Simulation summary

crystal	space group	method	remark	result
SrLa₂Co₃O₉	P-1	r2SCAN+U	-	magnetic moment 7.00 μB/formula unit
pilsenite (Bi₄Te₃)	R-3m	r2SCAN+rVV10	-	total spin moment per formula unit 0.00 μB
PdAlO2	R-3m	r²SCAN	-	magnetic moment 0.00 μB per formula unit
K₂BaYF₈	I-4m2	r²SCAN	-	total magnetic moment 1.00 μB per formula unit
L12 Ni₃Fe	Pm-3m	DFT-LDA	-	net magnetic moment 4.67 μB/formula unit
Sn₃(BO₃)₂	R-3c	r2SCAN+rVV10	-	net magnetic moment 0.00 μB/formula unit
PbRuF6	R-3	GGA-PBEsol	another spin order may be lower	magnetic moment per formula unit 2.0 μB
tetragonal spinel CdMn₂O₄	-	r2SCAN+U	-	net magnetic moment 0.00 μB/formula unit
Sr₂FeO₃	Immm	GGA-PBEsol	other calculations of this phase find no net moment	total spin moment per formula unit 2.83 μB
GdCuO2	Pnma	r²SCAN	-	magnetic moment 0.00 μB/formula unit
Mn₅SiB₂	I4/mcm	GGA-PBEsol	-	magnetic moment 6.50 μB per formula unit
CrFe4Al6	Immm	r²SCAN	another spin order may be lower	net magnetic moment 9.13 μB per formula unit
DyMn₂Si₂	I4/mmm	HSE	other calculations of this phase find no net moment	magnetic moment 12.88 μB per formula unit
Gd₂Co₁₇C₃	R-3m	PBE+U	another spin order may be lower	total magnetic moment per formula unit 5.87 μB
Heusler FeCo₂In	-	GGA-PBEsol	-	total magnetic moment 5.09 μB per formula unit
CoFe	Pnma	r2SCAN+rVV10	another spin order may be lower	magnetic moment 4.59 μB per formula unit
Li2MgCl4	Imma	r²SCAN	-	total spin moment per formula unit 0.00 μB
CuGeSbSe	R3m	r²SCAN	-	net magnetic moment 0.00 μB/formula unit
Ta₂Co₃Ru	R-3m	OFR2	another spin order may be lower	net magnetic moment 1.9 μB per formula unit
MgUHf22O24N16	Pm	r2SCANh	-	magnetic moment 0.00 μB/formula unit
Na₂ZrSn₂O₇	P-1	r2SCAN+rVV10	-	net magnetic moment 0.00 μB/formula unit
MgPd₂Zn	P4/mmm	r²SCAN	-	net moment per formula unit 0.00 μB
Bi₂CrS₄	Pnma	r2SCAN+rVV10	the magnetic order is undecided	total spin moment 3.07 μB/formula unit
Mn₃Ge	P6₃/mmc	GGA-PBEsol	-	total spin moment 4.60 μB per formula unit
Ag₂MnCl₆	R-3	r2SCAN+U+rVV10	-	magnetic moment per formula unit 3.00 μB
Sr₂Cu(PO₄)₂	C2/m	r²SCAN	-	total spin moment 0.00 μB per formula unit
TaTc₂As	Fm-3m	r²SCAN	-	magnetic moment 0.00 μB per formula unit
Cu₃AuI₄	P-43m	r2SCAN+D4	-	net magnetic moment per formula unit 0.00 μB
TiZn₂	P6₃/mmc	GGA-PBE	-	net moment 1.19 μB per formula unit
Li₅Cr₃O₈	P4₃2₁2	r2SCAN+U	the magnetic order is undecided	total magnetic moment 7.00 μB per formula unit
Bi₂Hg₂Te₃	P-3m1	r2SCAN+rVV10	-	net magnetic moment per formula unit 0.00 μB
Ga₄GeSb₂S	I-42m	r2SCAN+rVV10	-	magnetic moment 0.00 μB per formula unit